Computed values

Crystal & Space group & Theory & Remark & Total energy with respect to the P21/m-ordered phase [meV/atom] \\
\hline
Sn2S3Se & P2/m, no. 10 & r2SCAN+rVV10 & doubtful: it includes the strain energy of another functional's geometry & 1.088 \\